Computed values

According to DFT-LDA, L21 InPd₂Mn has a unit cell volume (Z = 4) of 242.0 Å³.
According to HSE06 hybrid DFT, GaAl₃Cd₂Te₈ [C2] has a cell volume of 922.5 Å³ and a number of formula units Z of 2.
At the DFT-LDA level, MgIr2CoC [P4/mmm] shows a unit cell volume of 60.12 Å³ and a number of formula units Z of 1.
According to HISS, Co₂Sc₃Mg [P4/mmm] has a unit cell volume (Z = 1) of 114.7 Å³.
According to PET-MAD-S 1.6 (machine-learned potential), ordered Cu₂Sb₀.₅As₀.₅ [P4mm] has a unit cell volume of 90.63 Å³ and a number of atoms in the cell of 6.
According to DFT (PBEsol), zinc-blende ZnTe has a unit-cell volume (8 atoms) of 223.5 Å³.
According to PET-OMat-S (machine-learned potential), SnZrCu [P6₃mc] has a conventional cell volume of 114.2 Å³, a number of formula units Z of 2 and a volume per atom of 19.04 Å³.
According to r²SCAN+U, CrFeCuO₃ [P-1] has a volume of the unit cell (12 atoms) of 134.6 Å³.
At the MACE-MPA-0 (machine-learned potential) level, Ta₂NaLiO₆ [Amm2] shows a unit cell volume (20 atoms) of 253.5 Å³ and a volume per atom of 12.67 Å³.
At the DFT (PBEsol) level, rhombohedral cadmium metastannate shows a unit-cell volume (hexagonal axes) of 391.8 Å³ and a number of atoms in the cell of 30.
According to r2SCAN meta-GGA, RbKMgSb [P4/nmm] has a unit cell volume of 343.1 Å³ and a number of formula units Z of 2.
According to r²SCAN+D3(BJ), silver gallium ditelluride (AgGaTe₂) [I-42d] has a conventional cell volume of 479.7 Å³ and a number of formula units Z of 4.
According to r2SCAN meta-GGA, Zn₂Ir₃Ti₂ [C2/m] has a conventional cell volume of 207.8 Å³ and a number of atoms in the cell of 14.
At the MACE-MPA-0 (machine-learned potential) level, GaInCu₂Se₄ [Aem2] shows a volume of the unit cell (32 atoms) of 773.1 Å³.
According to r²SCAN+rVV10, Ga₈Te₇Se₅ [P1] has a cell volume of 573.4 Å³ and a number of formula units Z of 1.
According to TM, Co₅Ta₃ [Cmmm] has a unit cell volume of 205.6 Å³ and a number of atoms in the cell of 16.
According to PET-MAD-S 1.6 (machine-learned potential), Tl₂CaI₄ [C2/m] has a cell volume (Z = 2) of 591.0 Å³ and a volume per atom of 42.22 Å³.
According to DFT (PBE), cinnabar-type CdTe [P3221] has a volume of the conventional unit cell (6 atoms) of 193.7 Å³.
According to HISS, ZrCo5Al2 [R-3m] (remark: doubtful: the run may have ended in a false, metastable or unconverged electronic or spin state) has a unit cell volume (hexagonal axes) of 344.3 Å³ and a number of formula units Z of 3.
According to HSE06+D3, AgH₄MoNO₄ [I-4] has a volume of the unit cell (22 atoms) of 299.9 Å³.
According to DFT (PBEsol), ordered NbW₀.₅Mo₀.₅ [P4/mmm] has a unit cell volume (4 atoms) of 65.55 Å³.
At the MACE-MPA-0 (machine-learned potential) level, Al₈RhCo₅Mn₂ [I4/mmm] shows a unit cell volume (32 atoms) of 391.8 Å³.
According to r2SCAN meta-GGA, Ba2AgAu4Bi3 [P-4m2] has a unit cell volume (Z = 1) of 278.8 Å³ and a volume per atom of 27.88 Å³.
According to DFT (PBEsol), VAgS₂ [P6₃/mmc] has a cell volume V (8 atoms) of 131.0 Å³.
At the Stillinger-Weber (force field) level, Zn3CdS2Se2 [Cm] shows a conventional cell volume of 361.2 Å³ and a number of formula units Z of 2.
At the r2SCAN meta-GGA level, Zr6N2O [Pnnm] shows a unit cell volume (Z = 2) of 290.0 Å³ and a volume per atom of 16.11 Å³.
At the r2SCAN meta-GGA level, thoreaulite (Ta₂SnO₆) shows a volume of the conventional unit cell of 466.9 Å³ and a number of formula units Z of 4.
According to r²SCAN+U, AcCoO3 [Imma] has a conventional cell volume (20 atoms) of 241.4 Å³ and a volume per atom of 12.07 Å³.
At the r²SCAN+rVV10 level, Na2TcO3 [C2/m] shows a conventional cell volume of 267.8 Å³ and a number of formula units Z of 4.
At the r2SCAN meta-GGA level, Mn₄CSe₂ [I4₁22] shows a cell volume (Z = 4) of 511.6 Å³.
According to r²SCAN+U, IrFeCs₄O₆ [C2] has a cell volume V of 491.0 Å³ and a number of formula units Z of 2.
At the DFT (PBE) level, Ir₄WTa₂Ti [P4/mmm] shows a unit cell volume (8 atoms) of 124.8 Å³ and a volume per atom of 15.60 Å³.